orthorhombic Ru3Ni2GeSi4 in Amm2, No. 38, lattice fixed to that of Co3Ni2GeSi4; r²SCAN; density of states within about 0.2 eV of the Fermi level 0.209 states/eV per atom